At the hybrid DFT (HSE06) level, trigonal caesium hexafluorosilicate (Cs2SiF6) [P-3m1, No. 164] shows a calculated minimum direct band gap of 9.14 eV, a D_calc of 4.07 g/cc and a decomposition energy (negative if stable) of 24 meV/atom.

According to r2SCAN+rVV10, monoclinic antimony(III) sulfide (Sb2S3) [P2_1, No. 4] has a D_calc of 4.10 g/cc and an E_coh of 3.24 eV/atom. When Sb2S3 (Pnma) is measured, the density is 4.6 g/cm³ (293 K) and the cohesive energy is 3.12 eV per atom (heats of formation).

At the PET-OMat-S (machine-learned potential) level, trigonal strontium tin phosphide SrSn2P2 [P-3m1, No. 164] (remark: doubtful: the cell is unstable against strain in DFT) shows a C11 of 50.63 GPa, a C12 of 60.88 GPa, a C13 of 16.49 GPa, a C33 of 70.02 GPa and a C44 of 17.64 GPa.

At the r2SCAN+rVV10 level, orthorhombic lithium gold selenide LiAuSe [Fddd, No. 70] shows a bulk modulus of 38 GPa.

At the DFT (PBE) level, orthorhombic magnesium ruthenium hydride Mg2RuH4 [Cmcm, No. 63] shows a D_calc of 3.59 g/cc, a decomposition energy (negative if stable) of -32 meV/atom and an E_coh of 3.02 eV/atom.

At the DFT (r2SCAN) level, orthorhombic manganese(II) metavanadate (MnV2O6) [C222, No. 21] shows a max. atomic moment of 3.79 μ_B, a magnetization of 0.00 T and an energy of the lowest non-ferromagnetic order relative to the ferromagnetic state of -6 meV per magnetic atom.

According to r2SCAN+D4, triclinic PNH3Br3 [P-1, No. 2] has a calculated minimum direct band gap of 3.11 eV.

According to PBEsol, quasi-harmonic to first order, cubic Zn7Al intermetallic [Fm-3m, No. 225] has an average linear thermal expansion coefficient at room temperature (PBEsol) of 26.4 ppm/K and an average Grüneisen parameter at room temperature (PBEsol) of 2.41.

At the isotropic Eliashberg theory in PBEsol level, MgHg2 [I4/mmm] shows a superconducting transition temperature from isotropic Eliashberg theory of 0.3 K. Experimentally, MgHg2 (I4/mmm) has a superconducting temperature of 4 K (tI6 (MoSi2)).

According to DFT (r2SCAN), tetragonal Tl2FeBrF4 [P4/mmm, No. 123] has a D_calc of 6.60 g/cc, a decomposition energy (negative if stable) of 10 meV/atom and an E_coh of 3.77 eV/atom.

According to r2SCAN+rVV10, tetragonal cesium manganese arsenide CsMn4As3 [P4/mmm, No. 123] has a D_calc of 5.18 g/cc, a decomposition energy (negative if stable) of -56 meV/atom and an E_coh of 3.56 eV/atom.

According to DFT (r2SCAN), triclinic Ca2Mn3Si5N10 [P1, No. 1] has a D_calc of 3.84 g/cc, a decomposition energy (negative if stable) of 74 meV/atom and an E_coh of 5.38 eV/atom.

At the r2SCAN+rVV10 level, rhombohedral K2Sn2O3 shows a ΔEf of -1.63 eV/atom.

At the DFT (PBEsol) level, cubic NaZn3 intermetallic [Pm-3m, No. 221] (remark: doubtful) shows a density of states within about 0.2 eV of the Fermi energy of 0.320 states/eV per atom and a mean Fermi velocity ⟨vF⟩ of 11.69 10⁵ m/s.

At the DFT (r2SCAN) level, Ag2CuSn [I-4m2] shows a volume per atom of 17.3 A^3/atom.

At the DFT (LDA) level, half-Heusler ZrCoSb shows a me* of 1.66 mₑ.

At the r2SCAN+U+rVV10 level, monoclinic Co2(PO4)F [C2/c, No. 15] shows a calculated Eg of 3.18 eV.

At the DFT (r2SCAN) level, monoclinic Ba2AgO3(OH) [Cm, No. 8] shows a volume per atom of 16.9 A^3/atom.

According to DFT (PBE), orthorhombic tantalum iron iridium antimonide Ta5Fe3Ir2Sb5 [Imm2, No. 44] has a ΔEf of -0.25 eV/atom.

At the DFT (r2SCAN) level, orthorhombic Hf3Ni2PtSn3 intermetallic [Imm2, No. 44] shows a ΔEf of -0.80 eV/atom.

According to DFT (PBEsol), Cs2SeCl6 [Fm-3m] (remark: without LO-TO splitting) has a top zone-centre optical mode of 276 cm⁻¹.

At the hybrid DFT (HSE06) level, CuAu-ordered GaAlN2 [P-4m2, No. 115] (+1.6% equibiaxial strain in (001)) shows a calculated Eg of 4.10 eV.

At the DFT (PBEsol) level, a neutral aluminum-on-gold antisite in tetragonal Al2Au intermetallic [I4/mcm, No. 140] (periodic cell with 24 atoms) shows a density of states within about 0.4 eV of the Fermi energy of 0.311 states/eV per atom.

According to DFT (PBE), LiCrF4 [I41md] has a max. atomic moment of 2.33 μ_B, a magnetization of 0.53 T and an energy of the lowest non-ferromagnetic order relative to the ferromagnetic state of 1 meV per magnetic atom.